Crystal; Space group; Functional; Remark; Result
Sc₂Rh₄Pt₂B; I4/mmm; r²SCAN; -; "unit cell volume 258.2 Å³; number of atoms in the cell 18; volume per atom 14.34 Å³"
NaInTe₂; I4/mcm; optB88-vdW; -; unit cell volume (Z = 4) 504.2 Å³
NbTiMoS₆; P3m1; r2SCAN+D3(BJ); -; unit cell volume (Z = 1) 168.0 Å³
natrite (sodium carbonate); -; GGA-PBE; -; "unit cell volume 287.3 Å³; number of formula units Z 4"
B₄PF₉; Pnma; r²SCAN; -; "unit cell volume 838.3 Å³; number of formula units Z 4"
GaBAl₆N₈; Cm; PET-OMAD-S (machine-learned potential); -; "unit cell volume (32 atoms) 319.1 Å³; volume per atom 9.973 Å³"
Cs2RbGe2Cl7; C2/m; r2SCAN+rVV10; -; unit cell volume (24 atoms) 761.5 Å³
CdZn2Se3; P21/m; r2SCAN+D4; -; "unit cell volume 282.7 Å³; number of atoms in the cell 12"
LiFe6Ga4; R-3m; MACE-MPA-0 (machine-learned potential); -; "unit cell volume (hexagonal axes) 441.4 Å³; number of formula units Z 3"
BaW₂O₆; Pnnm; HSE; -; "unit cell volume 492.1 Å³; number of atoms in the cell 36"
Mn₂(OH)₃I; P2₁/m; r2SCAN+rVV10; -; "unit cell volume 252.5 Å³; number of atoms in the cell 18"
MnNi₅; Cmmm; GGA-PBEsol; -; "unit cell volume 127.9 Å³; number of atoms in the cell 12; volume per atom 10.65 Å³"
Fe3Co3Ga2; Pn-3m; GGA-PBE; -; unit cell volume (Z = 2) 187.4 Å³
Ca2Mg4PBi3; P3m1; PET-OMAD-S (machine-learned potential); -; "unit cell volume 272.1 Å³; number of atoms in the cell 10; volume per atom 27.21 Å³"
Ti₂RhGa; Cmmm; r²SCAN; -; "unit cell volume 121.0 Å³; number of formula units Z 2"
Mn₂Ni₃Ge₃; P6₃/mcm; GGA-PBEsol; -; "unit cell volume 210.1 Å³; number of formula units Z 2; volume per atom 13.13 Å³"
B2 TiAl; Pm-3m; GGA-PBEsol; -; unit cell volume (Z = 1) 31.44 Å³
Sr₂Au₃AlPb₄; P4̄m2; GGA-PBEsol; -; "unit cell volume 266.0 Å³; number of formula units Z 1"
Sc3TaCo4; P4/mmm; SevenNet-0 (machine-learned potential); -; "unit cell volume 120.2 Å³; number of formula units Z 1"
Cu₁₂Al₃Ag; C2/m; GGA-PBEsol; doubtful: it relaxed to a cell whose proportions differ from the given one's by over 8%; "unit cell volume (Z = 2) 390.8 Å³; volume per atom 12.21 Å³"
Sn₃O₄ (tritin tetroxide); P2₁/c; r²SCAN; -; "unit cell volume 235.1 Å³; number of formula units Z 2"
MgIn₂N₂; R3̄m; rev-vdW-DF2; -; unit cell volume (hexagonal axes, Z = 3) 220.5 Å³
MgGdPtGe₂; I4̄m2; HSE; -; unit cell volume (Z = 2) 188.5 Å³
Al5As4Sb; R3m; DFT-LDA; -; unit cell volume (hexagonal axes, 30 atoms) 704.4 Å³